Simulation summary

La₃ScO₆ in Cmc2₁ | r2SCAN | P_sp: 29.9 μC/cm2 | upper bound on the polarization switching barrier: 123 meV atom⁻¹ | polar well depth ΔE per atom (upper bound): 123 meV atom⁻¹ | ideal polarisation reversal field (upper limit): 67.8 MV/cm | total-energy difference E(nonpolar reference) − E(polar): 123 meV atom⁻¹
ZnBeTe₂ in Pmn2₁ | r²SCAN+rVV10 | P_sp: 54.4 μC/cm2 | upper bound on the polarization switching barrier: 241 meV atom⁻¹ | polar well depth ΔE per atom (upper bound): 241 meV atom⁻¹ | ideal polarisation reversal field (upper limit): 40.0 MV/cm | total-energy difference E(nonpolar reference) − E(polar): 241 meV atom⁻¹
HgCd₃S₄ in Pmn2₁ | r²SCAN+rVV10 | P_sp: 52.9 μC/cm2 | upper bound on the polarization switching barrier: 78.5 meV atom⁻¹ | polar well depth ΔE per atom (upper bound): 78.5 meV atom⁻¹ | ideal polarisation reversal field (upper limit): 19.8 MV/cm | total-energy difference E(nonpolar reference) − E(polar): 78.5 meV atom⁻¹
Ba4Pb2Zn4B14O31 in P1 | r2SCAN | P_sp: 4.9 μC/cm2 | upper bound on the polarization switching barrier: 6.1 meV atom⁻¹ | polar well depth ΔE per atom (upper bound): 5.1 meV atom⁻¹ | ideal polarisation reversal field (upper limit): 52.8 MV/cm | total-energy difference E(nonpolar reference) − E(polar): 5.1 meV atom⁻¹
strontium tantalum oxynitride in Cc | r2SCAN | P_sp: 37.5 μC/cm2 | upper bound on the polarization switching barrier: 11.3 meV atom⁻¹ | polar well depth ΔE per atom (upper bound): 11.3 meV atom⁻¹ | ideal polarisation reversal field (upper limit): 5.7 MV/cm | total-energy difference E(nonpolar reference) − E(polar): 11.3 meV atom⁻¹
Ba3SnO4 in Pmn21 | r2SCAN | P_sp: 27.4 μC/cm2 | upper bound on the polarization switching barrier: 71.4 meV atom⁻¹ | polar well depth ΔE per atom (upper bound): 71.4 meV atom⁻¹ | ideal polarisation reversal field (upper limit): 33.8 MV/cm | total-energy difference E(nonpolar reference) − E(polar): 71.4 meV atom⁻¹
NASICON Na₄Zr₂Si₃O₁₂ | r2SCAN | P_sp: 0.0 μC/cm2
Zn2GaO2N in Cmc21 | r2SCAN | P_sp: 102 μC/cm2 | upper bound on the polarization switching barrier: 138 meV atom⁻¹ | polar well depth ΔE per atom (upper bound): 138 meV atom⁻¹ | ideal polarisation reversal field (upper limit): 34.6 MV/cm | total-energy difference E(nonpolar reference) − E(polar): 138 meV atom⁻¹